Calculated properties

According to r²SCAN+rVV10, IrGd2Te (P21/m) has a unit cell volume of 207.4 Å³ and a number of formula units Z of 2.
At the r2SCAN level, Ti2CrIr (P4/mmm) shows a unit cell volume of 57.60 Å³ and a number of atoms in the cell of 4.
According to PBEsol, Ni5Mn2Sb (I4/mmm) has a volume of the unit cell (16 atoms) of 188.2 Å³.
According to r2SCAN, K4HgGa12Sb4P6 (I-43m) has a cell volume V of 1285 Å³ and a number of formula units Z of 2.